Mn$_{2}$HgCuO$_{6}$ (C2/m) / r2SCANh / theoretical least direct gap: 2.64 eV / theoretical band gap with spin-orbit coupling: 2.52 eV / density: 6.10 g/cm³ / energy above competing phases: 10 meV/atom
Bi4Te5S (Cm) / HSE06+D3 (remark: without spin-orbit coupling) / theoretical band gap: 0.6 eV
LaIrAl4 (Cmcm) / r2SCAN meta-GGA / elastic constant (C44): 53.9 GPa / elastic constant (C55): 75.7 GPa / elastic constant (C66): 56.7 GPa
dichromium carbide (I4/mcm) / RPA@r2SCAN (remark: doubtful: it includes the strain energy of another functional's geometry) / formation energy: 0.0 eV/atom